DFT results

When Ta6NbMo2 (C2/m, No. 12) is calculated with DFT (r2SCAN), the formation energy per atom is -0.09 eV/atom.
When Pb2YInS5 (Cmc21, No. 36) is calculated with r2SCAN+rVV10, the yttrium electric field gradient (V_zz) is 2.13 ×10²¹ V/m², the EFG asymmetry parameter η at the Y site is 0.79, the indium electric field gradient (V_zz) is 10.9 ×10²¹ V/m², the EFG asymmetry parameter η at the In site is 0.93, the magnitude of the In quadrupole coupling constant is 204 MHz and the highest ν_NQR(In) is 31.5 MHz.